compound & space group & theory & result & measured \\
\hline
AgLiP$_{2}$S$_{6}$ & C2/c & r²SCAN shifted to the HSE06 gap & n(0) 2.45; high-frequency relative permittivity 6.00; n(589 nm) 2.62; long-wavelength refractive-index anisotropy 0.084; Δn at 589 nm 0.120; V$_{d}$ 9.6 & - \\
C$_{16}$H$_{18}$O$_{3}$ & P2$_{1}$ & r²SCAN+rVV10 shifted to the HSE06 gap & n(0) 1.83; high-frequency relative permittivity 3.33; n(589 nm) 1.91; long-wavelength refractive-index anisotropy 0.334; Δn at 589 nm 0.450; V$_{d}$ 12 & - \\
BaMgBe2Cl8 & R-3 & r²SCAN shifted to the HSE06 gap & n(0) 1.76; high-frequency relative permittivity 3.08; n(589 nm) 1.78; long-wavelength refractive-index anisotropy 0.007; Δn at 589 nm 0.008; V$_{d}$ 51 & - \\
Tl2PbTe2 & R-3m & r²SCAN+rVV10 shifted to the HSE06 gap & n(0) 4.38; high-frequency relative permittivity 19.2; n(589 nm) 7.29; long-wavelength refractive-index anisotropy 0.148; Δn at 589 nm 0.551; absorption threshold for vertical transitions at α = 1 μm⁻¹ 1.43 eV & - \\
HgBr2 & Cmc21 & r²SCAN+rVV10 shifted to the HSE06 gap & n(0) 2.09; high-frequency relative permittivity 4.35; n(589 nm) 2.17; long-wavelength refractive-index anisotropy 0.234; Δn at 589 nm 0.264; V$_{d}$ 18 & refractive index 1.922 (at 589 nm, middle principal value) \\
Ag$_{2}$HgSSnTe$_{3}$ & Cm & r²SCAN shifted to the HSE06 gap + SOC & n(0) 3.45; high-frequency relative permittivity 11.9; n(589 nm) 3.13; long-wavelength refractive-index anisotropy 0.289; Δn at 589 nm 0.345; absorption threshold for vertical transitions at α = 1 μm⁻¹ 0.47 eV & - \\
TlInGeCl6 & P312 & r²SCAN+rVV10 shifted to the HSE06 gap & n(0) 1.94; high-frequency relative permittivity 3.75; n(589 nm) 2.00; long-wavelength refractive-index anisotropy 0.011; Δn at 589 nm 0.011; V$_{d}$ 21 & - \\
ameghinite (B$_{3}$H$_{4}$NaO$_{7}$) & - & r²SCAN shifted to the HSE06 gap & n(0) 1.50; high-frequency relative permittivity 2.25; n(589 nm) 1.51; long-wavelength refractive-index anisotropy 0.093; Δn at 589 nm 0.095; V$_{d}$ 88 & refractive index 1.538 (ameghinite, single crystal, at 589 nm, greatest principal value) \\
SbSe$_{3}$Sr & P2$_{1}$2$_{1}$2$_{1}$ & r²SCAN+rVV10 shifted to the HSE06 gap & n(0) 3.47; high-frequency relative permittivity 12.0; n(589 nm) 4.47; long-wavelength refractive-index anisotropy 0.862; Δn at 589 nm 2.124; absorption threshold for vertical transitions at α = 1 μm⁻¹ 1.20 eV & - \\
CsRb3Br4 & Pm-3m & r²SCAN+rVV10 shifted to the HSE06 gap & n(0) 1.60; high-frequency relative permittivity 2.57; n(589 nm) 1.63; V$_{d}$ 38; absorption threshold for vertical transitions at α = 1 μm⁻¹ 5.46 eV; calculated optical absorption onset relative to E$_{g}$ 0.06 eV & - \\
Cd(NO3)(OH) & P21/c & r²SCAN shifted to the HSE06 gap & n(0) 1.72; high-frequency relative permittivity 2.95; n(589 nm) 1.74; long-wavelength refractive-index anisotropy 0.166; Δn at 589 nm 0.175; V$_{d}$ 39 & - \\
ordered VRuSb$_{0.5}$As$_{0.5}$ & Pm & r²SCAN shifted to the HSE06 gap & n(0) 4.66; high-frequency relative permittivity 21.7; n(589 nm) 6.23; long-wavelength refractive-index anisotropy 0.020; Δn at 589 nm 0.157; absorption threshold for vertical transitions at α = 1 μm⁻¹ 1.60 eV & - \\